Calculated properties

Calculations on Hg2Sn2Bi3As (C2) with PET-OMAD-S (machine-learned potential) (remark: doubtful: the cell and its end members may not have kept one structure) yield an energy of mixing from HgSnAs2 and HgSnBi2 in the I-42d structure of -9.670 meV/atom.